Calculated properties

[PBEsol+DMFT at 600 K] BaFe2O4 (space group Ama2, #40), double counting: following, kelvin: 600: magnetic ions' share of the states at the poorer edge of the gap by DMFT, taken as 0 if there is no gap or a wide band sets it = 43 %
[DFT (PBE)] ZrVN (space group P4/nmm): density = 6.72 g/cm³, energy above competing phases = -44 meV/atom, cohesive energy = 6.82 eV/atom, states at Fermi level = 0.42 per eV per atom
[r2SCAN+rVV10] AuAgLi2 (space group Fm-3m, #225), keeping the AuAgZn2 lattice: density of states within about 0.2 eV of the Fermi level = 0.252 states/eV per atom, mean Fermi velocity = 10.12 10⁵ m/s
[hybrid DFT (HSE06)] Sr2SnSe3 (space group Imm2, #44): calculated band gap = 2.29 eV
[DFT (r2SCAN)] NaCoN (space group P42/mmc, #131): calculated least direct gap = 0.51 eV
[DFT (r2SCAN)] ScPd2Hg (space group Fm-3m): density = 10.97 g/cm³, cohesive energy = 3.86 eV/atom, states at Fermi level = 0.58 per eV per atom
[hybrid DFT (HSE06)] Li5SbS (space group R3m): calculated band gap = 1.32 eV
[DFT (r2SCAN)] Th2Ni7 (space group R-3m, #166): density = 11.17 g/cm³, energy above competing phases = 0 meV/atom, cohesive energy = 5.32 eV/atom, states at Fermi level = 0.75 per eV per atom